First-principles data

crystal	symmetry	case	functional	surface energy of the lowest termination of the easiest face [J/m²]	share of Si in the easiest face as seen from above [%]
hexagonal Sc5Si3	P63/mcm, no. 193	element: Si	r²SCAN	1.41	38